Simulation summary

PBEsol run on K₂CdPbO₄ (P2/m) finished: volume of the conventional unit cell (Z = 1) = 122.1 Å³, volume per atom = 15.26 Å³
r2SCAN run on Y3Pd4 (R-3) finished: volume of the conventional unit cell (hexagonal axes, Z = 6) = 864.4 Å³
HSE06 run on zinc germanate (R3̄) finished: volume of the conventional unit cell (hexagonal axes, Z = 18) = 1691 Å³
PBE+D3(BJ) run on MoReS₂Se₂ (Cm) finished: volume of the conventional unit cell (Z = 2) = 218.3 Å³, volume per atom = 18.19 Å³
PET-OMat-S (machine-learned potential) run on Rh₃NiPt₃ (Cmcm) finished: volume of the conventional unit cell (Z = 4) = 401.0 Å³
r2SCAN run on Fe₃Ni₂₄Si₅ (Pm3̄m) finished: volume of the conventional unit cell (Z = 1) = 338.6 Å³, volume per atom = 10.58 Å³
r2SCAN run on Sn₆S₅Se (P3̄m1) finished: volume of the conventional unit cell (12 atoms) = 298.7 Å³
r2SCAN0 run on rock-salt EuS (Fm-3m) finished: volume of the conventional unit cell (Z = 4) = 213.5 Å³